Computed values

AcGa₂Rh₃ (No. 191) by r2SCAN+rVV10 → total spin moment per formula unit 0.00 μB
KLa₂O₆V (No. 12) by DFT (r2SCAN) → total spin moment per formula unit 0.00 μB
BIrMn₃ (No. 221) by DFT (r2SCAN) → total spin moment per formula unit 0.00 μB
BBaRu (No. 129) by DFT (PBEsol) → total spin moment per formula unit 0.62 μB